Q: What does r2SCAN+SOC give for electrons in the conduction band of cobalt triantimonide skutterudite (remark: The undoped crystal's own electrons and holes change the coefficient by 10 μV/K or more up to 10¹⁹ per cm³ at 600 K and up to 10²⁰ at 900 K, and the second set's often at heavier doping and lower temperature too. Those values, of which some even have their sign reversed, hang on the gap, and on giving electrons and holes the same relaxation time. HSE06 gives these bands a gap of 0.65 eV)?
A: The thermoelectric power at 300 K and a carrier density of 1e+18 cm⁻³ is -593 μV K⁻¹, the thermoelectric power at 300 K and a carrier density of 1e+19 cm⁻³ is -405 μV K⁻¹, the thermoelectric power at 300 K and a carrier density of 1e+20 cm⁻³ is -257 μV K⁻¹ and the thermoelectric power at 300 K and a carrier density of 1e+21 cm⁻³ is -122 μV K⁻¹.

Task: estimate the HSE06+BSE result for θ-Al2O3 (C2/m) (+0.8% uniaxial strain along [100]).
Answer: n_BSE(589 nm) 1.792
Experimentally, unstrained Al2O3 (corundum, R-3c) has a refractive index of 1.76 (average value).

Q: What does HSE06+SOC give for electrons in the conduction band of hafnium diphosphide (HfP₂) (#62)?
A: The thermoelectric power at 600 K and a carrier density of 1e+18 cm⁻³ is 2 μV K⁻¹, the thermoelectric power at 600 K and a carrier density of 1e+19 cm⁻³ is 2 μV K⁻¹, the thermoelectric power at 600 K and a carrier density of 1e+20 cm⁻³ is 0 μV K⁻¹ and the thermoelectric power at 600 K and a carrier density of 1e+21 cm⁻³ is -18 μV K⁻¹.

Q: What does DFT-r2SCAN give for Ni₅Th (#191)?
A: The maximum atomic magnetic moment μ_max is 0.41 Bohr magnetons, the magnetic polarization J is 0.19 T, the absolute spin polarisation at the Fermi level is 49 % and the energetic preference for ferromagnetism over the lowest-lying alternative ordering is 17 meV per magnetic atom.

Q: What does DFT-HSE06 give for SnHgCu₂Te₂Se₂ (#5)?
A: The calculated E_gap is 0.37 eV.

Q: What does DFT-HSE06 give for Au₂TlKI₄ (#23) (-1.2% biaxial strain parallel to (010))?
A: The CBM effective mass is 0.76 m₀.

Task: estimate the DFT-PBEsol result for Mn₇Ge (#225) (remark: doubtful).
Answer: DOS near EF (about ±0.2 eV) 1.227 states/eV per atom, DOS spin polarization near EF 15.27 %, GH 75.73 GPa, Hill-averaged Young's modulus 201.7 GPa, C11 232.1 GPa and C12 183.7 GPa

Task: estimate the DFT-r2SCAN result for CdMg₃O₄ (#65).
Answer: frequency of the highest polar LO mode 660 1/cm